Calculated properties

| compound | space group | functional | B0 [GPa] |
|---|---|---|---|
| BiFeCr2O8 | C2/m | r2SCAN+U | 191 |
| HoIn3 | Pm-3m | r2SCAN meta-GGA | 63 |